Computed values

r²SCAN gives ordered Ca2Mg0.5Zn0.5Ga (R-3m) an atomic volume of 25.5 Å3/atom.